1. hexagonal Na2Cd2OTe2 (P63/mmc, hexagonal): r²SCAN calculated energy band gap 1.58 eV
2. tetragonal Cs2NaSbO4 (I-4, tetragonal), at 0.5 GPa: HSE calculated energy band gap 4.54 eV
3. monoclinic AlNb2C (Cm, monoclinic): r²SCAN calculated energy band gap 0.00 eV [experimental value: AlNb2C (MAX phase, P63/mmc): band gap = 0 eV (a metal, no gap)]
4. monoclinic SrCl2F2 (C2/m, monoclinic): HSE calculated energy band gap 4.50 eV